[r2SCAN] TmIrGe2 (Immm): volume of the conventional unit cell = 592.6 Å³, number of formula units Z = 8
[MACE-MPA-0 (machine-learned potential)] ZrCdAl2 (P4/mmm): unit cell volume = 74.00 Å³, number of atoms in the cell = 4, volume per atom = 18.50 Å³
[PBEsol] Rb2OsCl3Br3 (Fmm2): conventional cell volume = 1033 Å³, number of formula units Z = 4
[PBEsol+D3(BJ)] Bi2Te2S (R-3m): volume of the conventional unit cell (hexagonal axes, 15 atoms) = 441.2 Å³
[PET-OMAD-S (machine-learned potential)] InAlP2 (P-4m2): unit cell volume = 91.05 Å³, number of atoms in the cell = 4
[PBEsol] La2Ni2Ga (P4/mbm): unit cell volume = 202.4 Å³, number of formula units Z = 2
[PBE] TaSi (Pm-3m): cell volume = 31.36 Å³, number of atoms in the cell = 2, volume per atom = 15.68 Å³
[r2SCAN] IrTa3S6 (P6_322): volume of the conventional unit cell = 343.4 Å³, number of atoms in the cell = 20
[r2SCAN] YTh3N (Pm-3m): volume of the unit cell (5 atoms) = 132.2 Å³
[PBE+D3(BJ)] BN (F-43m): unit cell volume = 47.03 Å³, number of formula units Z = 4
[PBEsol] WRuC (R3m): volume of the unit cell (hexagonal axes) = 103.6 Å³, number of atoms in the cell = 9, volume per atom = 11.51 Å³
[r2SCAN] HfNbSnC (P-3m1): volume of the conventional unit cell = 132.8 Å³, number of atoms in the cell = 8, volume per atom = 16.60 Å³